Computed values

Calculations on Pa(BH$_{4}$)$_{3}$ (space group Fm$\bar{3}$c) with DFT (r2SCAN) yield a ΔE$_{hull}$ of 26 meV atom⁻¹, a cohesion energy of 3.51 eV/atom, a crystal density of 2.45 g/cm^3 and a heat of formation with spin-orbit effects included of -0.193 eV/atom.

With r2SCAN+rVV10, we obtain for Fr$_{2}$NaAlP$_{2}$ (space group Ibam) a ΔE$_{hull}$ of 0.0 meV atom⁻¹, a crystal density of 5.19 g/cm^3 and a heat of formation with spin-orbit effects included of -0.684 eV/atom.

With DFT (r2SCAN), we obtain for SrRuO$_{4}$ (space group I4$_{1}$/amd) a ΔE$_{hull}$ of 28 meV atom⁻¹, a cohesion energy of 5.02 eV/atom and a crystal density of 4.21 g/cm^3.

Calculations on NaCo2FeF8 (space group Cmmm) with r2SCAN+U yield a ΔE$_{hull}$ of 18 meV atom⁻¹ and a crystal density of 3.99 g/cm^3.

With r2SCAN+rVV10, we obtain for Sr$_{2}$AuP (space group R$\bar{3}$m) a ΔE$_{hull}$ of 94 meV atom⁻¹, a cohesion energy of 3.81 eV/atom, a crystal density of 5.44 g/cm^3 and a heat of formation with spin-orbit effects included of -0.972 eV/atom.

With r2SCAN+U, we obtain for FrCoTaO2F4 (space group C2) a ΔE$_{hull}$ of 0.0 meV atom⁻¹, a crystal density of 6.35 g/cm^3 and a heat of formation with spin-orbit effects included of -2.960 eV/atom.

Calculations on BaNiNpO$_{6}$ (space group C2) with r2SCAN+U yield a ΔE$_{hull}$ of 134 meV atom⁻¹, a crystal density of 6.26 g/cm^3 and a heat of formation with spin-orbit effects included of -2.447 eV/atom.

Calculations on C$_{18}$H$_{15}$NO$_{3}$ (space group P$\bar{1}$) with r2SCAN+rVV10 yield a ΔE$_{hull}$ of 179 meV atom⁻¹, a cohesion energy of 5.23 eV/atom and a crystal density of 1.48 g/cm^3.